DFT results

| Crystal | Space group | Method | Result |
|---|---|---|---|
| K4GaBr7 | C2 | r2SCAN+rVV10 | gallium electric field gradient (V_zz) 10.9 ×10²¹ V/m²; EFG asymmetry parameter η at the Ga site 0.04; magnitude of C_Q(Ga) 45.1 MHz; highest nuclear quadrupole resonance frequency of gallium 22.6 MHz |
| C14H20N2NiO8S2 | P-1 | r2SCAN+rVV10 | nitrogen electric field gradient (V_zz) -6.45 ×10²¹ V/m²; EFG asymmetry parameter η at the N site 0.03; magnitude of C_Q(N) 3.19 MHz; highest nuclear quadrupole resonance frequency of nitrogen 2.41 MHz; nickel electric field gradient (V_zz) -6.30 ×10²¹ V/m²; EFG asymmetry parameter η at the Ni site 0.08 |
| KHF | C2/m | r2SCAN+rVV10 | potassium electric field gradient (V_zz) 3.01 ×10²¹ V/m²; EFG asymmetry parameter η at the K site 0.04; magnitude of C_Q(K) 4.39 MHz; highest nuclear quadrupole resonance frequency of potassium 2.20 MHz; hydrogen electric field gradient (V_zz) 2.89 ×10²¹ V/m²; EFG asymmetry parameter η at the H site 0.01 |
| ScZr2 | C2/c | DFT-r2SCAN | scandium electric field gradient (V_zz) 2.29 ×10²¹ V/m²; EFG asymmetry parameter η at the Sc site 0.19; magnitude of C_Q(Sc) 12.2 MHz; highest nuclear quadrupole resonance frequency of scandium 2.60 MHz; zirconium electric field gradient (V_zz) 5.07 ×10²¹ V/m²; EFG asymmetry parameter η at the Zr site 0.12 |
| SrAm2Ti2O7 | I4/mmm | r2SCAN+U | strontium electric field gradient (V_zz) 1.68 ×10²¹ V/m²; EFG asymmetry parameter η at the Sr site 0.01; magnitude of C_Q(Sr) 12.4 MHz; highest nuclear quadrupole resonance frequency of strontium 2.06 MHz; titanium electric field gradient (V_zz) 0.53 ×10²¹ V/m²; EFG asymmetry parameter η at the Ti site 0.13 |
| Ba2La2NiW2O12 | R-3m | r2SCAN+U | tungsten electric field gradient (V_zz) 13.8 ×10²¹ V/m²; EFG asymmetry parameter η at the W site 0.00 |
| Ca5AgZn2 | I4/mcm | DFT-r2SCAN | silver electric field gradient (V_zz) -3.99 ×10²¹ V/m²; EFG asymmetry parameter η at the Ag site 0.00; zinc electric field gradient (V_zz) 1.88 ×10²¹ V/m²; EFG asymmetry parameter η at the Zn site 0.17; magnitude of C_Q(Zn) 5.54 MHz; highest nuclear quadrupole resonance frequency of zinc 1.65 MHz |
| Pt2AgZn | R-3m | DFT-r2SCAN | silver electric field gradient (V_zz) -5.21 ×10²¹ V/m²; EFG asymmetry parameter η at the Ag site 0.00; zinc electric field gradient (V_zz) -7.79 ×10²¹ V/m²; EFG asymmetry parameter η at the Zn site 0.00; magnitude of C_Q(Zn) 23.0 MHz; highest nuclear quadrupole resonance frequency of zinc 6.89 MHz |